First-principles data

Within PBEsol, ordered Hf₀.₇₅Zr₁.₂₅S (Cm) is found to have a volume of 19.3 Å³/atom.